Computed values

[HSE] tetragonal TiIn₃ (I4/mmm): unit cell volume = 167.6 Å³, number of atoms in the cell = 8
[GGA-PBEsol] tetragonal RhCuAl₄ (P4/mmm): unit cell volume = 98.06 Å³, number of atoms in the cell = 6
[r²SCAN] orthorhombic Cu₃AsS₄ (Pmn2₁): volume of the unit cell = 289.4 Å³, number of formula units Z = 2
[GGA-PBEsol] tetragonal HfSiO₄ (I4₁md): cell volume V = 246.5 Å³, number of formula units Z = 4, volume per atom = 10.27 Å³
[r²SCAN] trigonal YMgGaGe₂ (P3m1): volume of the unit cell = 108.6 Å³, number of formula units Z = 1, volume per atom = 21.71 Å³
[GGA-PBE] HfSi2O6 (C222): cell volume (Z = 2) = 310.1 Å³, volume per atom = 17.23 Å³
[r²SCAN] P2O5 (P41212): unit-cell volume (28 atoms) = 279.2 Å³
[r²SCAN] ThScGe2 (Pmmn): unit cell volume (8 atoms) = 181.4 Å³
[r2SCAN+U] triclinic TlPuSn₂Br₈ (P-1): unit cell volume = 451.8 Å³, number of formula units Z = 1
[CHGNet 0.3.0 (machine-learned potential)] VInO3 (R3c): unit cell volume (hexagonal axes, 30 atoms) = 356.5 Å³
[r2SCAN+D3(BJ)] cubic CH₄ (I-43m) (remark: doubtful: two programs disagree under rVV10): unit cell volume = 92.07 Å³, number of formula units Z = 2
[r2SCAN+U] CsCuO (Cmcm): conventional cell volume (12 atoms) = 311.5 Å³
[r2SCAN+rVV10] antiperovskite La₃SnC: cell volume V = 140.7 Å³, number of formula units Z = 1
[GGA-PBEsol] SnGe5 (P21/m): volume of the conventional unit cell = 296.7 Å³, number of atoms in the cell = 12, volume per atom = 24.73 Å³
[MS0] tetragonal Ag₂CaSnS₄ (I-42m): conventional cell volume (16 atoms) = 413.7 Å³, volume per atom = 25.86 Å³
[MACE-MPA-0 (machine-learned potential)] Hf3ZrO2S2 (P3m1): unit-cell volume (8 atoms) = 120.3 Å³, volume per atom = 15.04 Å³